K3Se5 (No. 1), (0 0 1) face
functional: r2SCAN meta-GGA
specific surface energy: 0.15 J m⁻²